Calculated properties

formula & space group & system & method & remark & result \\
\hline
beta-RuP4 & P-1 & - & r2SCAN + spin-orbit coupling & The undoped crystal's own electrons and holes change the coefficient by 10 μV/K or more up to 10¹⁸ per cm³ at 900 K, and the second set's often at heavier doping and lower temperature too. Those values hang on the gap, and on giving electrons and holes the same relaxation time. r2SCAN usually makes a gap too narrow. HSE06 gives these bands a gap of 1.92 eV & Seebeck coefficient α at 900 K without doping -85 uV/K \\
AgCdAlTe3 & Cm & - & r2SCAN+rVV10 and r2SCAN & - & elastic constant C44 17.7 GPa; elastic constant C55 16.7 GPa; elastic constant C66 10.6 GPa; elastic constant C15 -2.1 GPa; elastic constant C25 -4.9 GPa; elastic constant C35 6.3 GPa \\
ZrAs2 & Pnma & - & r2SCAN & - & bulk elastic modulus 117 GPa \\
Au4GaGe & P4/mmm & - & r2SCAN & - & free-carrier plasma frequency 7.64 eV; root-mean-square Fermi velocity 10.9 ×10⁵ m/s; product of electrical resistivity ρ and carrier mean free path λ 9.49 ×10⁻¹⁶ Ω m²; lowest free-carrier plasma energy 7.56 eV; maximum plasma frequency 7.68 eV; ρλ along the most favorable axis 9.40 ×10⁻¹⁶ Ω m² \\
La2MgIn8 & P4/mmm & - & r2SCAN & - & Re(ε) at 633 nm -18; imaginary part of the dielectric function at 633 nm 20 \\
KCuO2 & Cmcm & temperature: 300 & r2SCAN+U & - & maximum directional κ_L at 300 K from the r2SCAN+U phonon Boltzmann transport equation 13.25 W/m-K; average lattice thermal conductivity of the isotopically pure crystal at 300 K (BTE, r2SCAN+U) 6.32 W/m-K; four-phonon contribution to the total scattering rate of heat-carrying phonons at 300 K (BTE, r2SCAN+U) 15.0 %; r2SCAN+U BTE phonon MFP at 50% thermal conductivity accumulation at 300 K 8.2 nm; a-axis lattice thermal conductivity κ_lat at 300 K (r2SCAN+U, phonon BTE) 2.12 W/m-K; κ_lat,b (300 K, BTE, r²SCAN+U) 3.32 W/m-K \\
Ba3MgSb2O9 & P63/mmc & - & r2SCAN+D3 & - & heat of formation -2.6 eV atom⁻¹ \\
Zn3Ga5 & R-3m & - & LDA & doubtful & density of states within about 0.4 eV of the Fermi energy 0.320 states/eV per atom \\
PdPt7Bi2P2 & I4/mmm & - & r2SCAN & metallic, and in good metals electrons carry most of the heat & K/G 3.29; v_l 3.87 km s⁻¹; transverse speed of sound 1.80 km s⁻¹; mean sound speed 2.03 km s⁻¹; Debye temperature 227 K; amorphous limit of the lattice thermal conductivity 0.59 W/m-K \\
CaAg5Ga2 & Immm & - & r2SCAN & - & DOS(E_F) 0.36 per eV per atom \\
cubic Co2MnGa(100)/PbFCl-type LaSF(101) contact, lattice match 2 & - & - & r2SCAN+rVV10 with HSE06 band edges & this method failed a lab check: a barrier's change between two metals on one substrate & Schottky barrier height for electrons -0.00972 eV; Schottky barrier height for holes 2.36 eV \\
SnGe2Si5 & Pmm2 & -3.6% biaxial strain parallel to (100), zero out-of-plane strain & LDA & - & lowest optical phonon frequency at Γ (imaginary shown as negative) 57.80 1/cm \\
amorphous Si40Se52Te8 & - & - & r2SCAN+rVV10 & a learned potential made the glass & phonon heat capacity C_v(500 K) in the harmonic approximation 0.380 J/g·K; phonon heat capacity C_v(600 K) in the harmonic approximation 0.386 J/g·K \\
C4H9CuNO3 & P21/c & - & r2SCAN+rVV10 & - & maximum phonon frequency 3415 1/cm; maximum ω_LO(Γ) 3415 1/cm; phonon band centre 1167 1/cm; Debye temperature from the mean phonon frequency 2238 K; largest gap in the vibrational density of states (VDOS) 1262 1/cm; zero-point energy 217.0 meV atom⁻¹ \\
TaNbIrPt & Pmmm & - & r2SCAN & - & free-carrier plasma frequency 6.94 eV; root-mean-square Fermi velocity 6.78 ×10⁵ m/s; product of electrical resistivity ρ and carrier mean free path λ 7.40 ×10⁻¹⁶ Ω m²; lowest free-carrier plasma energy 6.84 eV; maximum plasma frequency 7.02 eV; ρλ along the most favorable axis 7.11 ×10⁻¹⁶ Ω m² \\
Li3AgU2Te6 & C2/m & - & r2SCAN+rVV10 & - & formation energy relative to the convex hull 59 meV atom⁻¹; E_coh 3.84 eV atom⁻¹; crystallographic density D_x 6.78 g cm⁻³; formation enthalpy with spin-orbit coupling -0.912 eV atom⁻¹ \\
EuAgW2O8 & C2/m & - & r2SCAN & - & shortest W–O distance 1.77 angstrom; shortest Eu–O distance 2.34 angstrom; shortest Ag–O distance 2.37 angstrom \\
ZnAl2GeN4 & I-42m & antimony at the germanium position (SbGe), in equilibrium with the host's decomposition products & r2SCAN with HSE06 band edges & - & formation energy E_f of the defect with charge +1 for a Fermi level at the top of the valence band 0.14 eV \\
La2In3Al2 & C2/m & - & r2SCAN & metallic, and in good metals electrons carry most of the heat & K/G 1.65; v_l 4.15 km s⁻¹; transverse speed of sound 2.40 km s⁻¹; mean sound speed 2.67 km s⁻¹; Debye temperature 269 K; amorphous limit of the lattice thermal conductivity 0.57 W/m-K \\
CsNdP4O12 & P21 & - & r2SCAN & - & bulk elastic modulus 51 GPa \\
SrBiO2F & P21/m & - & r2SCAN & - & avg. Bader vol. (Sr) 17.5 Å^3; avg. Bader vol. (Bi) 25.4 Å^3; avg. Bader vol. (O) 16.4 Å^3; avg. Bader vol. (F) 18.5 Å^3 \\
CaBi4S7 & Cm & - & r2SCAN+rVV10 & - & hole eff. mass (5° from a) 0.52 m₀; m_h* (∥ b) 0.59 m₀; hole eff. mass (5° from ab-plane normal) 0.79 m₀ \\
V5CrSi2 & P-4m2 & - & r2SCAN & - & heat of formation -0.5 eV atom⁻¹ \\
Sc6Se5 & P-3m1 & - & r2SCAN & the magnetic order is undecided & net magnetic moment μ 0.0 μ_B/atom \\